Formula & Symmetry & Theory & Shear modulus [GPa] & Young's modulus [GPa] & Poisson ratio & Density [g/cm³] & Hydrostatic bulk modulus [GPa] & Universal anisotropy index \\
\hline
Sc9Al3N2 & P-3m1 & r²SCAN & 60.1 & 148 & 0.23 & 3.29 & 93.0 & 0.40 \\